We ran r2SCAN meta-GGA on Zr2MoGa in P4/mmm and found that its computed band gap is 0.0 eV.

We ran r2SCAN meta-GGA on Y2Cu12Al5 in R-3m and found that its hyperbolic bandwidth is 0.00 eV and its average imaginary part of the interband relative permittivity (800–2500 nm) is 57.

When Sn-119 Moessbauer spectrometry of MnRuSn4 in I4/mcm is calculated with r2SCAN meta-GGA, the δ(Sn) relative to CaSnO3 or SnO2 is 2.02 mm/s, the quadrupole splitting ΔE_Q of Sn is 0.85 mm/s, the EFG tensor eigenvalue V_zz for Sn is -9.51 ×10²¹ V/m² and the Sn-site field-gradient asymmetry parameter is 0.71.

We ran SOGGA on VWMnGe in F-43m (remark: not the ground state; doubtful; without LO-TO splitting) and found that its highest optical phonon frequency at Γ is 239 1/cm.